Calculated properties

Mg5PtAu6 in Immm
functional: r²SCAN
Im ε_inter at ħω = 3 eV: 6.4
Im ε_inter at ħω = 5 eV: 4.0